compound, space group, functional, remark, result
Ga3SbAs2, P3m1, PET-OMat-S+D3(BJ) (machine-learned potential), -, cell volume 149.4 Å³; number of atoms in the cell 6; volume per atom 24.89 Å³
Sb1 Te3, Cmcm, rVV10, -, cell volume 535.4 Å³; number of atoms in the cell 16
Pd7AgGe2, I4/mmm, DFT (r2SCAN), -, cell volume 320.2 Å³; number of formula units Z 2
Mg3 N2, P63/mmc, r2SCAN+D3(BJ), -, cell volume (10 atoms) 123.2 Å³; volume per atom 12.32 Å³
Fe2 Mo3 O8, P63mc, revPBE, -, cell volume (Z = 2) 297.2 Å³
zinc-blende AlSb, -, DFT-PBE, -, cell volume (8 atoms) 242.1 Å³
As4 Cs1 Mg3 Rb1 Si1, P2, DFT-PBEsol, -, cell volume (10 atoms) 270.5 Å³
Nb5 S4, I4/m, DFT-PBEsol, -, cell volume (18 atoms) 302.6 Å³; volume per atom 16.81 Å³
Cd1 K2 Se2 Si1 Te2, Fmm2, hybrid DFT (HSE06), -, cell volume 1002 Å³; number of formula units Z 4
Ag1 Au4 Zn3, P4/mmm, DFT (r2SCAN), -, cell volume (Z = 1) 129.0 Å³
Cl6 In1 P1, P312, r2SCAN+D3(BJ), -, cell volume 202.6 Å³; number of atoms in the cell 8
Zr10AlIn6Sn, P-31m, vdW-DF-cx, -, cell volume (Z = 1) 391.6 Å³
Ca1 Lu3 N2 O2, P4/mmm, DFT-PBE, -, cell volume (8 atoms) 107.4 Å³
9R-ZnS, -, PET-MAD-S 1.6+D3(BJ) (machine-learned potential), -, cell volume (hexagonal axes) 347.3 Å³; number of atoms in the cell 18
Se1 Sn1, P42/mmc, DFT (LDA), -, cell volume (Z = 2) 113.5 Å³; volume per atom 28.38 Å³
NbC, P63/mmc, MACE-MPA-0 (machine-learned potential), -, cell volume (Z = 2) 45.33 Å³; volume per atom 11.33 Å³
Ga15 Zn1, P-6m2, DFT (r2SCAN), -, cell volume (16 atoms) 295.8 Å³
Au1 Cu1 Ni1 Sn1, Pmn21, MACE-MPA-0 (machine-learned potential), -, cell volume 123.7 Å³; number of formula units Z 2
Pt1 Si3 Sm1, I4mm, DFT-PBE, -, cell volume 180.3 Å³; number of atoms in the cell 10
Cr1 N3 Nb1 W1, P3m1, DFT-PBEsol, not the ground state; doubtful, cell volume 57.71 Å³; number of formula units Z 1
As2 Cs1 Mg4 Sb1, P4/mmm, MACE-MPA-0+D3(BJ) (machine-learned potential), -, cell volume (Z = 1) 222.1 Å³; volume per atom 27.76 Å³
beta-Sn, I41/amd, DFT-PBEsol, -, cell volume (4 atoms) 107.4 Å³
Ga1 La1 O3, P63/mmc, r2SCAN+D3(BJ), -, cell volume 140.5 Å³; number of atoms in the cell 10; volume per atom 14.05 Å³
Ag1 In3, I4/mmm, SevenNet-l3i5 (machine-learned potential), -, cell volume 196.7 Å³; number of formula units Z 2
Fe1 Rh1 Ti4, P4/mmm, DFT-PBEsol, -, cell volume 85.35 Å³; number of atoms in the cell 6
Au1 In4 Sb5, R-3m, PET-MAD-S 1.6 (machine-learned potential), -, cell volume (hexagonal axes) 817.8 Å³; number of formula units Z 3
LiMn2Cr3O8, R3m, r2SCAN+U, -, "cell volume (hexagonal axes, Z = 3) 436.0 Å³; volume per atom 10.38 Å³"
C1 Hg1 Nb1 Zr1, P-3m1, DFT (r2SCAN), -, cell volume (8 atoms) 135.4 Å³; volume per atom 16.93 Å³
Al2 Au4 Zr1, I4/mmm, DFT (r2SCAN), -, cell volume (14 atoms) 244.9 Å³
KCrS2, R-3m, r2SCAN+rVV10, -, "cell volume (hexagonal axes, Z = 3) 241.4 Å³"
Fe1 Ir1 Ta1 Zn1, F-43m, MS-B86bl, -, cell volume 220.7 Å³; number of formula units Z 4
Hf2ZrCo4Ge2Si2, Immm, DFT-PBEsol, -, cell volume (22 atoms) 306.2 Å³